Computed values

r²SCAN run on Zr2N2O (I4/mmm) finished: unit-cell volume (Z = 2) = 178.3 Å³, volume per atom = 17.83 Å³